- K2SnSeS (#11): r2SCAN+SOC spin splitting ΔE_VB 0.00 meV, valence-band spin-splitting strength α_v 0.00 eV Å, magnitude of the conduction-band spin splitting 0.00 meV, conduction-band spin-splitting coefficient α 0.00 eV Å
- magnesium scandium sulfide (MgScS2) (#166): r²SCAN scandium 3d occupation number per atom 2.0, sulfur 3p occupation number per atom 5.1, occupied S 3p band center relative to the Fermi level -5.51 eV